Simulation summary

NaPuO(PO4) (C2/c) / r2SCAN+U / absolute local spin moment on Pu including SOC: 3.30 μB / total spin moment M_spin with spin–orbit coupling (SOC): 3.84 μB per formula unit
Fe4Ni15Ir (P4/mmm) / r²SCAN / absolute local spin moment on Fe including SOC: 3.17 μB / absolute local spin moment on Ni including SOC: 0.78 μB / absolute local spin moment on Ir including SOC: 0.69 μB / total spin moment M_spin with spin–orbit coupling (SOC): 23.72 μB per formula unit
K2TlAgBr5 (Cmc21) / r2SCAN+rVV10 / absolute local spin moment on Tl including SOC: 0.20 μB
Cu2Te2O5Cl2 (P-4) / r²SCAN / absolute local spin moment on Cu including SOC: 0.64 μB
CrMn2Ir (P4/mmm) / r²SCAN / absolute local spin moment on Cr including SOC: 3.15 μB / absolute local spin moment on Mn including SOC: 3.68 μB / absolute local spin moment on Ir including SOC: 0.48 μB / total spin moment M_spin with spin–orbit coupling (SOC): 4.53 μB per formula unit
Hf3Mn2Ni (P4/mmm) / r²SCAN / absolute local spin moment on Mn including SOC: 0.18 μB / total spin moment M_spin with spin–orbit coupling (SOC): 0.18 μB per formula unit
NpSnBr6 (C2/m) / r2SCAN+rVV10 / absolute local spin moment on Np including SOC: 2.84 μB
Ni9Pt2Ge (P4/mmm) / r²SCAN / absolute local spin moment on Pt including SOC: 0.29 μB / total spin moment M_spin with spin–orbit coupling (SOC): 6.06 μB per formula unit
SrIr3Cu2 (P6/mmm) / r²SCAN / absolute local spin moment on Ir including SOC: 0.28 μB
CsGaPu2Cl8 (P2/m) / r2SCAN+rVV10 / absolute local spin moment on Pu including SOC: 4.62 μB / total spin moment M_spin with spin–orbit coupling (SOC): 9.70 μB per formula unit
Tl4VCl7 (C2/m) / r2SCAN+U+rVV10 / absolute local spin moment on V including SOC: 1.75 μB
KAg2IrF8 (P2/m) / r²SCAN / absolute local spin moment on Ag including SOC: 0.26 μB